Computed values

Task: estimate the r2SCAN meta-GGA result for orthorhombic niobium silicide NbSi2 (Cmcm) (+2.4% biaxial (001) strain at constant perpendicular cell length).
Answer: minimum optical phonon frequency ω_min at the Γ point (imaginary modes negative) 92.94 cm⁻¹

Q: What does r2SCAN meta-GGA give for orthorhombic barium strontium copper oxide BaSrCu3O5 (Amm2) (-3% biaxial (001) strain at constant perpendicular cell length)?
A: The minimum optical phonon frequency ω_min at the Γ point (imaginary modes negative) is 57.61 cm⁻¹.

Task: estimate the DFT (PBEsol) result for wurtzite BeO (+2% biaxial (10-10) strain at constant perpendicular cell length).
Answer: minimum optical phonon frequency ω_min at the Γ point (imaginary modes negative) 317.4 cm⁻¹, relative permittivity εr (electronic contribution, averaged over directions) 3.138 and long-wavelength refractive index n∞ averaged over polarisation directions 1.771
Experimentally, unstrained BeO (P63mc) has an electronic permittivity of 3 (optical dielectric constant). Experimentally, unstrained BeO (hexagonal, P63mc) has a refractive index of 1.72 (at 589 nm).

Task: estimate the DFT (PBEsol) result for tetragonal zirconium cobalt phosphide ZrCo2P2 (I4/mmm).
Answer: minimum optical phonon frequency ω_min at the Γ point (imaginary modes negative) 155.5 cm⁻¹

Q: What does PET-OMAD-S (machine-learned potential) give for Ta4WMoRu2 (Amm2)?
A: The minimum optical phonon frequency ω_min at the Γ point (imaginary modes negative) is 105.4 cm⁻¹.

Task: estimate the HSE06 hybrid DFT result for rhombohedral cadmium iron silicide Cd2Fe3Si (R-3m) (+1.6% equibiaxial strain in (0001)).
Answer: minimum optical phonon frequency ω_min at the Γ point (imaginary modes negative) 100.0 cm⁻¹

Task: estimate the HISS result for hexagonal Gd2O3 (P-3m1) (-3.6% equibiaxial strain in (10-10)).
Answer: minimum optical phonon frequency ω_min at the Γ point (imaginary modes negative) 114.0 cm⁻¹

Task: estimate the DFT (PBEsol) result for the indium nitride InN.
Answer: minimum optical phonon frequency ω_min at the Γ point (imaginary modes negative) 83.70 cm⁻¹

Task: estimate the DFT (PBEsol) result for trigonal Cd3Mg3Se5Te (P3m1) (-0.8% uniaxial strain parallel to [0001]).
Answer: minimum optical phonon frequency ω_min at the Γ point (imaginary modes negative) 21.32 cm⁻¹

Task: estimate the DFT (PBEsol) result for wadsleyite (Mg2O4Si) (Imma).
Answer: minimum optical phonon frequency ω_min at the Γ point (imaginary modes negative) 181.8 cm⁻¹

Q: What does r2SCAN meta-GGA give for NbPd4 (I4/m) (-1% biaxial strain in the (001) plane)?
A: The minimum optical phonon frequency ω_min at the Γ point (imaginary modes negative) is 133.0 cm⁻¹.

Task: estimate the HSE03 result for SrMgAgSn2 (I-4m2) (-3% uniaxial strain along [001]).
Answer: minimum optical phonon frequency ω_min at the Γ point (imaginary modes negative) 34.43 cm⁻¹